First-principles data

| formula | symmetry | case | functional | remark | result | observed |
|---|---|---|---|---|---|---|
| Ba1 In4 Te7 | #31 | - | r2SCAN+rVV10 | - | electron mass (along a) 0.15 m_e; electron mass (along c) 1.2 m_e; electron mass (along b) 1.8 m_e | - |
| Ca3 Si2 Sr1 | #26 | - | DFT-r2SCAN | without LO-TO splitting | top optical phonon 263 cm⁻¹ | - |
| HfZr3O8 | P1 | - | DFT-r2SCAN | - | mean distance from Zr to its 7 nearest neighbours 2.165 Å | - |
| Al3 Ge2 O14 Sb1 Sr3 | #150 | - | DFT-r2SCAN | - | elastic constant (C11) 161 GPa; elastic constant (C12) 74.3 GPa; elastic constant (C13) 78.2 GPa; elastic constant (C33) 211 GPa; elastic constant (C44) 60.3 GPa; elastic constant (C14) -8.8 GPa | - |
| Al12 Mg16 Zr1 | #160 | - | DFT-r2SCAN | - | mean Bader charge (Mg) 1.37 e; mean Bader charge (Zr) 0.61 e; mean Bader charge (Al) -1.88 e | - |
| As1 F6 K1 (10-11) | #166 | a half-occupied layer of K termination above 2 F | DFT-r2SCAN | - | surface energy 0.25 J/m² | - |
| Y3MgAl8 | R3m | - | DFT-r2SCAN | - | shear modulus 43.0 GPa; Young's modulus 109 GPa; Poisson ratio 0.27; density 3.55 g/cm³; hydrostatic bulk modulus 80.9 GPa; universal anisotropy index 0.50 | - |
| S0.46As0.29Ge0.15Te0.1 glass | - | - | r2SCAN+rVV10 | a learned potential made the glass; this method failed its lab check; its conductivities tend to be low | Allen-Feldman thermal conductivity (600 K) 0.170 W/(m K) | - |
| Ba1 Li1 Te3 U1 | #63 | - | r2SCAN+rVV10 | - | energy of formation -1.47 eV per atom | - |
| Ca1 Cd2 Cs2 S4 | #12 | uniaxial ε_[100] = +2.4%, ε_⊥ = 0 | DFT-PBEsol | without LO-TO splitting | top optical phonon 287 cm⁻¹ | - |
| Gd1 In1 Pt2 Si1 | #129 | - | DFT-r2SCAN | - | mean Bader charge (Gd) 1.74 e; mean Bader charge (Pt) -1.58 e; mean Bader charge (In) 0.32 e; mean Bader charge (Si) 1.10 e | - |
| CaNiCuAl | R3m | - | DFT-r2SCAN | - | electrons per atom (filled shells, Ni 3d) 9.0; band centre from the Fermi level (filled shells, Ni 3d) -1.67 eV; electrons per atom (filled shells, Cu 3d) 9.8; band centre from the Fermi level (filled shells, Cu 3d) -3.39 eV; electrons per atom (filled shells, Al 3p) 2.9; band centre from the Fermi level (filled shells, Al 3p) -2.66 eV | - |
| Al1 Co1 Mn1 Ta1 | #216 | free holes | r2SCAN + spin-orbit coupling | The undoped crystal's own electrons and holes change the coefficient by 10 μV/K or more up to 10¹⁹ per cm³ at 600 K and up to 10²⁰ at 900 K, and the second set's often at heavier doping and lower temperature too. Those values hang on the gap, and on giving electrons and holes the same relaxation time. HSE06 gives these bands a gap of 1.33 eV | Seebeck coefficient at 900 K (doping 1e+18 per cm³) 30 μV/K; Seebeck coefficient at 900 K (doping 1e+19 per cm³) 60 μV/K; Seebeck coefficient at 900 K (doping 1e+20 per cm³) 246 μV/K; Seebeck coefficient at 900 K (doping 1e+21 per cm³) 214 μV/K | - |
| ZnSiP2 | R3m | - | MACE-MPA-0 (machine-learned potential) | - | energy of formation -0.22 eV per atom | ZnSiP2 (I-42d): formation enthalpy = -123.9 kJ/mol |
| TiFeRuSi | F-43m | In on Si's site, in the growth that favours it most | r2SCAN with HSE06 band edges | - | formation energy with Fermi level at valence band top (charge 0) 1.77 eV; formation energy with Fermi level at valence band top (charge -1) 1.78 eV | - |
| sinhalite (MgAlBO4) | - | - | DFT-r2SCAN | - | bulk modulus 180 GPa | - |
| Mg2Al | Cmcm | - | DFT-r2SCAN | - | mean Bader basin volume (Mg) 10.7 Å³; mean Bader basin volume (Al) 32.7 Å³ | - |
| C18H15BrNO3P | #2 | - | r2SCAN+rVV10 | - | electrons per atom (filled shells, C 2p) 2.8; band centre from the valence band top (filled shells, C 2p) -4.68 eV; electrons per atom (filled shells, H 1s) 0.7; band centre from the valence band top (filled shells, H 1s) -5.86 eV; electrons per atom (filled shells, P 3p) 1.2; band centre from the valence band top (filled shells, P 3p) -7.21 eV | - |
| Mg5MnSb4 | P3m1 | - | r2SCAN+rVV10 | - | vibrational free energy (50 K) 27 meV/atom; vibrational free energy (100 K) 22 meV/atom; vibrational free energy (298 K) -35 meV/atom; vibrational free energy (600 K) -181 meV/atom; vibrational free energy (1000 K) -435 meV/atom | - |
| Fe1 O7 P2 Pb1 | #14 | - | r2SCAN+U | - | mean phonon frequency (Pb) 69 cm-1; mean phonon frequency (Fe) 198 cm-1; mean phonon frequency (P) 634 cm-1; mean phonon frequency (O) 502 cm-1 | - |
| B1 Li3 O1 | #166 | - | linear response in PBEsol | - | electron-phonon coupling λ 0.47 | - |
| Tl3TmY2S6 | C2/m | - | r2SCAN+rVV10 | 4f levels left out | theoretical band gap 1.66 eV | - |
| Mn3 Nb2 Ti1 | #123 | uniaxial strain ∥ [100]: +0.5% | DFT-PBEsol | - | lowest optical phonon at the zone centre (negative if imaginary) 97.99 cm⁻¹ | - |
| Sb1 Te2 | #164 | - | r2SCAN+rVV10 | - | reflectance (450 nm) 64 %; reflectance (550 nm) 55 %; reflectance (633 nm) 44 %; reflectance (650 nm) 41 % | - |
| B2 Ga1 Ir5 Mg2 | #127 | Au at the Ir position (4-fold site), 1 out of 20 | DFT-r2SCAN | doubtful | substitution energy 1.61 eV | - |
| Hf2 Pt1 V1 | #123 | - | DFT-PBEsol | - | bulk modulus 170 GPa | - |
| Al2 Au7 Cu1 | #139 | - | DFT-r2SCAN | - | states at Fermi level with spin-orbit coupling 0.32 per eV per atom | - |
| Cr1 Cu2 In1 O4 | #12 | - | PBEsol+U | not the ground state | theoretical band gap 1.01 eV | - |
| Au3 Ca1 Cu4 O12 (110) | #204 | - | PET-MAD, on structures that it relaxed and DFT didn't | on the first side of (110), with the saddle 0.99 eV below the gas | barrier to splitting gaseous H2O by a learned potential, which relaxed the structures 0.00 eV | - |
| Cr1 Si1 Tb1 | #129 | - | DFT-r2SCAN | - | bulk modulus 87 GPa | - |
| Ag4 Pd1 Sr1 | #187 | - | DFT-r2SCAN | - | absorption of a small sphere in water (400 to 700 nm) 35 μm²/μm³; absorption of a small sphere in water (700 to 1350 nm) 4.1 μm²/μm³ | - |
| amorphous Ge12Se64Te24 | - | - | DFT-r2SCAN | a learned potential made the glass | static dielectric constant 13.634 | - |